First-principles data

Within SevenNet-0 (machine-learned potential), Mg2GePbP4 in I-4 (remark: without LO-TO splitting) is found to have a highest zone-center phonon frequency of 328 cm⁻¹.

PtNa2H4 in I4/mmm was studied in r²SCAN (remark: without LO-TO splitting), where its highest zone-center phonon frequency equals 2106 cm⁻¹.

Ti2FeCu9 in P4/mmm was studied in GGA-PBEsol (remark: without LO-TO splitting), where its highest zone-center phonon frequency equals 248 cm⁻¹.

Within SOGGA, magnesium germanium nitride in R-3m (remark: without LO-TO splitting) is found to have a highest zone-center phonon frequency of 955 cm⁻¹.

Within r²SCAN+rVV10, S2O5F2 in P-421c (remark: without LO-TO splitting) is found to have a highest zone-center phonon frequency of 1515 cm⁻¹.

Within EAM (force field), PtCu5Al4 in P3m1 (remark: without LO-TO splitting) is found to have a highest zone-center phonon frequency of 281 cm⁻¹.

CsYB4H16 in I41/a was studied in r²SCAN (remark: has imaginary modes; without LO-TO splitting), where its highest zone-center phonon frequency equals 2586 cm⁻¹.

Within MEAM (force field), Ni4Pt in I4/m (-3% strain applied along the [110] axis) (remark: without LO-TO splitting) is found to have a highest zone-center phonon frequency of 271 cm⁻¹.